r²SCAN run on (0001)-oriented Ta15Ba2O32 surface (R-3), top layer a half-occupied layer of Ta, then Ba finished: direction-averaged surface stress (tensile positive) = -0.5 N/m
r²SCAN run on (110)-oriented ScYN2 surface (P4/mmm), top layer ScYN2, then ScYN2 finished: direction-averaged surface stress (tensile positive) = 2.8 N/m